Computed values

According to r2SCAN, Pt6Bi2P [C2/m] has a cell volume of 323.8 Å³, a number of atoms in the cell of 18 and a volume per atom of 17.99 Å³. According to r2SCAN, Gd2Ni12P7 [P-6] has a volume of the conventional unit cell of 258.1 Å³ and a number of formula units Z of 1. According to LDA, AuCuHgSiS$_{4}$ [I$\bar{4}$, tetragonal] has a volume of the unit cell of 313.3 Å³ and a number of formula units Z of 2. At the PBEsol level, IrPS [Pmn2$_{1}$, orthorhombic] shows a unit cell volume of 92.43 Å³ and a number of formula units Z of 2. At the PBEsol level, Sr$_{2}$CuZnSi$_{2}$ [P$\bar{6}$m2, hexagonal] shows a unit cell volume of 135.4 Å³ and a number of atoms in the cell of 6. At the PBE level, TaV$_{3}$O$_{8}$ [C2/m, monoclinic] shows a conventional cell volume (24 atoms) of 254.3 Å³. According to PET-OMat-S (machine-learned potential), Na6CdGe2 [C2/m] has a unit cell volume of 489.3 Å³, a number of atoms in the cell of 18 and a volume per atom of 27.18 Å³. At the r2SCAN+D4 level, carlinite (Tl$_{2}$S) shows a cell volume (hexagonal axes) of 2398 Å³ and a number of formula units Z of 27.